DFT results

## rhombohedral Rb₂NiRh₃F₁₂ [R-3m, no. 166]
r2SCAN+U results
energy above the convex hull: 33 meV per atom
total DOS at the Fermi energy: 0.27 per eV per atom
bare Sommerfeld coefficient: 11.5 mJ/(mol K²)
ρ: 4.54 g cm⁻³

## triclinic Co₂PtCu₄ [P1, no. 1]
PBEsol+DMFT results
γ: 137.62 mJ/(mol K²)

## rhombohedral SrCa₂WO₆ [R3, no. 146]
r²SCAN results
phonon entropy at 50 K: 16 J/(mol K)
phonon entropy at 100 K: 56 J/(mol K)
phonon entropy at 200 K: 141 J/(mol K)
phonon entropy at 298 K: 213 J/(mol K)
phonon entropy at 600 K: 366 J/(mol K)
phonon entropy at 1000 K: 488 J/(mol K)

## hexagonal La₇Co₃ [P6₃mc, no. 186]
r²SCAN results
energy above the convex hull: 67 meV per atom
cohesive energy per atom: 4.16 eV/atom
total DOS at the Fermi energy: 0.99 per eV per atom
bare Sommerfeld coefficient: 23.2 mJ/(mol K²)
ρ: 7.00 g cm⁻³

## orthorhombic Ba₆Au₃F [Cmc2₁, no. 36]
r²SCAN results
energy above the convex hull: 33 meV per atom
cohesive energy per atom: 3.43 eV/atom
total DOS at the Fermi energy: 0.95 per eV per atom
bare Sommerfeld coefficient: 22.5 mJ/(mol K²)
ρ: 6.00 g cm⁻³
formation energy per atom including spin-orbit coupling: -1.098 eV/atom

## monoclinic NaBiO₂ [C2/c, no. 15]
r²SCAN results
phonon entropy at 50 K: 15.2 J/(mol K)
phonon entropy at 100 K: 40.8 J/(mol K)
phonon entropy at 200 K: 84.8 J/(mol K)
phonon entropy at 298 K: 117.6 J/(mol K)
phonon entropy at 600 K: 182.4 J/(mol K)
phonon entropy at 1000 K: 232.0 J/(mol K)

## DyMn2Si2 [I4/mmm]
r²SCAN results
energy above the convex hull: 0.0 meV per atom
total DOS at the Fermi energy: 0.38 per eV per atom
bare Sommerfeld coefficient: 4.45 mJ/(mol K²)
ρ: 6.94 g cm⁻³
total magnetic moment μ_tot excluding 4f electrons: 0.00 μB per formula unit

## tetragonal SrMnCuAs₂ [I-4m2, no. 119]
r²SCAN results
energy above the convex hull: 13 meV per atom
cohesive energy per atom: 3.69 eV/atom
total DOS at the Fermi energy: 0.22 per eV per atom
bare Sommerfeld coefficient: 2.65 mJ/(mol K²)
ρ: 5.74 g cm⁻³

## SnN2 [Pa-3]
r²SCAN results
phonon entropy at 50 K: 1.8 J/(mol K)
phonon entropy at 100 K: 9.0 J/(mol K)
phonon entropy at 200 K: 26.7 J/(mol K)
phonon entropy at 298 K: 44.4 J/(mol K)
phonon entropy at 600 K: 86.1 J/(mol K)
phonon entropy at 1000 K: 121.5 J/(mol K)

## Hf5Mn4Cu [P4/mmm]
r²SCAN results
energy above the convex hull: 121 meV per atom
cohesive energy per atom: 4.90 eV/atom
total DOS at the Fermi energy: 0.87 per eV per atom
bare Sommerfeld coefficient: 20.5 mJ/(mol K²)
ρ: 11.62 g cm⁻³
formation energy per atom including spin-orbit coupling: -0.051 eV/atom

## K5Hf2F13 [C2/m]
r²SCAN results
constant-volume heat capacity (Cv, 50 K): 112 J/(mol K)
constant-volume heat capacity (Cv, 100 K): 246 J/(mol K)
constant-volume heat capacity (Cv, 200 K): 384 J/(mol K)
constant-volume heat capacity (Cv, 298 K): 438 J/(mol K)
constant-volume heat capacity (Cv, 600 K): 482 J/(mol K)
constant-volume heat capacity (Cv, 1000 K): 492 J/(mol K)

## hexagonal ScNi₂Si [P6₃/mmc, no. 194]
r²SCAN results
energy above the convex hull: 40 meV per atom
cohesive energy per atom: 5.25 eV/atom
total DOS at the Fermi energy: 0.49 per eV per atom
bare Sommerfeld coefficient: 4.68 mJ/(mol K²)
ρ: 5.81 g cm⁻³

## trigonal SrZn₂N₂ [P-3m1, no. 164]
PET-OMAD-S (machine-learned potential) results
lowest zone-center optical phonon frequency (negative if imaginary): 131.0 cm⁻¹
average linear thermal expansion coefficient at 300 K: 10.07 ppm/K
α⊥c(300 K): 9.555 ppm/K
linear thermal expansivity along c at 300 K: 11.10 ppm/K
Grüneisen parameter at 300 K: 1.344
Cp at 300 K: 108.60 J/(mol K)

## orthorhombic Ni₁₄CuGa [Amm2, no. 38]
r²SCAN results
energy above the convex hull: 39 meV per atom
cohesive energy per atom: 4.52 eV/atom
total DOS at the Fermi energy: 1.07 per eV per atom
bare Sommerfeld coefficient: 40.2 mJ/(mol K²)
ρ: 9.24 g cm⁻³

## orthorhombic Sc₆Zn₅In [Immm, no. 71]
r²SCAN results
energy above the convex hull: 6 meV per atom
cohesive energy per atom: 3.25 eV/atom
total DOS at the Fermi energy: 0.74 per eV per atom
bare Sommerfeld coefficient: 20.9 mJ/(mol K²)
ρ: 5.14 g cm⁻³

## orthorhombic Ba₂Gd₂Cu₂Ti₂O₁₁ [Pmc2₁, no. 26]
a learned potential, harmonic, on a structure that the potential relaxed and DFT didn't results
MLIP ratio of the top to the bottom of the first phonon gap (1 if gapless): 1.07
zero-point vibrational energy (ZPVE) from a machine-learning interatomic potential: 59.1 meV per atom
MLIP vibrational entropy S_vib at 298 K: 410 J/(mol K)

## tetragonal Sr₂IrPd₃Sn₄ [P-4m2, no. 115]
r²SCAN results
energy above the convex hull: 18 meV per atom
cohesive energy per atom: 4.29 eV/atom
total DOS at the Fermi energy: 0.51 per eV per atom
bare Sommerfeld coefficient: 12.0 mJ/(mol K²)
ρ: 8.41 g cm⁻³
formation energy per atom including spin-orbit coupling: -0.673 eV/atom

## CuGa₂ with 1/7 substitution of Cu atoms by Ag
r²SCAN results
relative formation volume ΔVf/V_elements: -7.62 %
formation enthalpy: -0.0518 eV/atom
formation energy relative to competing phases: 0.016 eV/atom

## AlB2-type VB2 [P6/mmm], element: V
a learned potential, harmonic, at constant volume, without any electrons' part, on a structure that the potential relaxed and DFT didn't results
lattice specific heat Cv at 298 K (harmonic phonons, ML potential): 44.1 J/(mol K)
experiment: heat capacity = 46.98 J/(mol K) (AlB2 type)

## pyrite-type zinc peroxide (ZnO2)
r²SCAN results
constant-volume heat capacity (Cv, 50 K): 7.2 J/(mol K)
constant-volume heat capacity (Cv, 100 K): 23.1 J/(mol K)
constant-volume heat capacity (Cv, 200 K): 46.5 J/(mol K)
constant-volume heat capacity (Cv, 298 K): 57.6 J/(mol K)
constant-volume heat capacity (Cv, 600 K): 69.3 J/(mol K)
constant-volume heat capacity (Cv, 1000 K): 72.6 J/(mol K)

## orthorhombic TiPt [Cmcm, no. 63]
r²SCAN results
energy above the convex hull: 8 meV per atom
total DOS at the Fermi energy: 0.25 per eV per atom
bare Sommerfeld coefficient: 1.18 mJ/(mol K²)
ρ: 12.54 g cm⁻³
formation energy per atom including spin-orbit coupling: -0.992 eV/atom

## ZnNi2Sb [Fm-3m]
PBEsol+DMFT results
γ: 3.528 mJ/(mol K²)

## melanothallite (Cu₂OCl₂)
r²SCAN results
phonon entropy at 50 K: 16.5 J/(mol K)
phonon entropy at 100 K: 48.0 J/(mol K)
phonon entropy at 200 K: 103.5 J/(mol K)
phonon entropy at 298 K: 144.5 J/(mol K)
phonon entropy at 600 K: 225.5 J/(mol K)
phonon entropy at 1000 K: 287.5 J/(mol K)
experiment: standard entropy = 154.3 J/(mol K) (298 K)

## Zr4MnIr3 [I4/mmm]
r²SCAN results
energy above the convex hull: 114 meV per atom
cohesive energy per atom: 6.60 eV/atom
total DOS at the Fermi energy: 0.85 per eV per atom
bare Sommerfeld coefficient: 16.00 mJ/(mol K²)
ρ: 11.45 g cm⁻³
formation energy per atom including spin-orbit coupling: -0.678 eV/atom

## marcasite-type RuAs2 [Pnnm]
r²SCAN results
constant-volume heat capacity (Cv, 50 K): 11.1 J/(mol K)
constant-volume heat capacity (Cv, 100 K): 37.8 J/(mol K)
constant-volume heat capacity (Cv, 200 K): 61.5 J/(mol K)
constant-volume heat capacity (Cv, 298 K): 68.4 J/(mol K)
constant-volume heat capacity (Cv, 600 K): 73.2 J/(mol K)
constant-volume heat capacity (Cv, 1000 K): 74.1 J/(mol K)

## ZrTi2Au [Ama2]
r²SCAN results
energy above the convex hull: 32 meV per atom
cohesive energy per atom: 4.97 eV/atom
total DOS at the Fermi energy: 0.70 per eV per atom
bare Sommerfeld coefficient: 6.64 mJ/(mol K²)
ρ: 8.83 g cm⁻³
formation energy per atom including spin-orbit coupling: -0.385 eV/atom

## orthorhombic Mg₃Ta₂O₈ [Cmce, no. 64]
r²SCAN results
constant-volume heat capacity (Cv, 50 K): 31 J/(mol K)
constant-volume heat capacity (Cv, 100 K): 90 J/(mol K)
constant-volume heat capacity (Cv, 200 K): 187 J/(mol K)
constant-volume heat capacity (Cv, 298 K): 239 J/(mol K)
constant-volume heat capacity (Cv, 600 K): 296 J/(mol K)
constant-volume heat capacity (Cv, 1000 K): 313 J/(mol K)

## tetragonal Zr₁₂AgZn₃ [P4/mmm, no. 123]
r²SCAN results
energy above the convex hull: 60 meV per atom
cohesive energy per atom: 4.80 eV/atom
total DOS at the Fermi energy: 0.83 per eV per atom
bare Sommerfeld coefficient: 31.5 mJ/(mol K²)
ρ: 7.03 g cm⁻³

## rhombohedral nickel carbide (Ni3C) [R-3c, no. 167]
r²SCAN results
constant-volume heat capacity (Cv, 50 K): 15.2 J/(mol K)
constant-volume heat capacity (Cv, 100 K): 43.2 J/(mol K)
constant-volume heat capacity (Cv, 200 K): 69.2 J/(mol K)
constant-volume heat capacity (Cv, 298 K): 81.2 J/(mol K)
constant-volume heat capacity (Cv, 600 K): 94.0 J/(mol K)
constant-volume heat capacity (Cv, 1000 K): 97.6 J/(mol K)

## hexagonal Zr₅Si₄ [P6₃/mcm, no. 193]
r²SCAN results
energy above the convex hull: 94 meV per atom
cohesive energy per atom: 6.09 eV/atom
total DOS at the Fermi energy: 0.42 per eV per atom
bare Sommerfeld coefficient: 8.91 mJ/(mol K²)
ρ: 5.71 g cm⁻³
experiment: Zr5Si4 (P41212): density = 5.682 g/cm³ (X-ray)

## In2PAs [P21/m]
GGA-PBEsol results
lowest zone-center optical phonon frequency (negative if imaginary): 39.56 cm⁻¹
average linear thermal expansion coefficient at 300 K: 6.265 ppm/K
Grüneisen parameter at 300 K: 0.720
Cp at 300 K: 93.24 J/(mol K)
S at 298.15 K: 143.56 J/(mol K)

## amorphous silicon-boron-nitrogen (24 at.% Si, 47 at.% B and 29 at.% N, 2.443 g/cm3)
r2SCAN+rVV10 results
remark: a learned potential made the glass
phonon entropy at 300 K: 1.26 k_B per atom
zero-point energy (ZPE): 116 meV per atom